First-principles data

Pb(NH3)2Br2 (C2/m) was studied in r2SCAN+rVV10 shifted to the HSE06 gap, where its direct optical absorption onset E_onset at 1 μm⁻¹ equals 4.24 eV, its calculated energy difference ΔE (absorption onset minus band gap) equals 0.23 eV, its direct optical absorption onset E_onset at 10 μm⁻¹ equals 4.83 eV, its coefficient of direct absorption for 589 nm light equals 0.00 per μm and its ideal solar conversion efficiency of a 0.5 micron thick PV cell without phonon-assisted absorption equals 0.0 %.